## ScW2Fe9 [R-3m, no. 166]
r²SCAN results
mean Bader effective charge QB of Sc: 1.61 e
mean Bader effective charge QB of W: 0.22 e
mean Bader effective charge QB of Fe: -0.23 e

## Rb2SbBr5 [I4mm, no. 107]
r2SCAN+rVV10 results
mean Bader effective charge QB of Rb: 0.87 e
mean Bader effective charge QB of Sb: 1.36 e
mean Bader effective charge QB of Br: -0.62 e

## ordered Na1.5Li0.5UTe3 [C2/m, no. 12]
r2SCAN+rVV10 results
mean Bader effective charge QB of Na: 0.85 e
mean Bader effective charge QB of Li: 0.91 e
mean Bader effective charge QB of U: 1.77 e
mean Bader effective charge QB of Te: -1.17 e

## MgFe2O5 [Cmcm, no. 63]
r2SCAN+U results
mean Bader effective charge QB of Mg: 1.76 e
mean Bader effective charge QB of Fe: 1.96 e
mean Bader effective charge QB of O: -1.14 e

## HfNbSn [I4/mmm, no. 139]
r²SCAN results
mean Bader effective charge QB of Hf: 1.27 e
mean Bader effective charge QB of Nb: 0.29 e
mean Bader effective charge QB of Sn: -1.56 e

## Ba3YMnS6 [R-3c, no. 167]
r2SCAN+rVV10 results
mean Bader effective charge QB of Ba: 1.48 e
mean Bader effective charge QB of Y: 1.99 e
mean Bader effective charge QB of Mn: 1.32 e
mean Bader effective charge QB of S: -1.29 e

## C12H16O2 [P21/c, no. 14]
r2SCAN+rVV10 results
mean Bader effective charge QB of C: 0.16 e
mean Bader effective charge QB of H: 0.03 e
mean Bader effective charge QB of O: -1.22 e

## Y3Rh2Ir [P-3m1, no. 164]
r²SCAN results
mean Bader effective charge QB of Y: 1.64 e
mean Bader effective charge QB of Rh: -1.47 e
mean Bader effective charge QB of Ir: -1.98 e

## ordered Mg2.5Zn0.5Cu2 [P4/mmm, no. 123]
r²SCAN results
mean Bader effective charge QB of Mg: 1.55 e
mean Bader effective charge QB of Cu: -1.59 e
mean Bader effective charge QB of Zn: -1.40 e

## CaYAl4 [F-43m]
r²SCAN results
mean Bader effective charge QB of Ca: 1.24 e
mean Bader effective charge QB of Y: 1.42 e
mean Bader effective charge QB of Al: -0.67 e

## CdReO4Cl [C2/m, no. 12]
r²SCAN results
mean Bader effective charge QB of Cd: 1.39 e
mean Bader effective charge QB of Re: 2.97 e
mean Bader effective charge QB of O: -0.94 e
mean Bader effective charge QB of Cl: -0.61 e

## Au5In2Ge2 [C2/m]
r²SCAN results
mean Bader effective charge QB of Au: -0.52 e
mean Bader effective charge QB of In: 0.79 e
mean Bader effective charge QB of Ge: 0.51 e